At the DFT (PBEsol) level, Hf4Ta3NbN4 (space group I4mm) shows a volume of the unit cell (24 atoms) of 332.2 Å³.
According to r²SCAN+rVV10, InSi2Sb (space group P3) has a volume of the conventional unit cell (Z = 19) of 2041 Å³.
At the PET-OMATPES (a learned potential that was trained on r²SCAN), at its own relaxed structure and not DFT's level, YNiAl2 (space group Cmcm) shows a unit cell volume (16 atoms) of 283.7 Å³.
At the MACE-MPA-0 (machine-learned potential) level, Fe2Ni (space group P-3m1, #164) shows a unit cell volume of 70.41 Å³ and a number of formula units Z of 2.